{"compound": "HfAlB4", "space_group": "P6/mmm, #191", "method": "r²SCAN", "cell volume V (Z = 1) [Å³]": 55.14}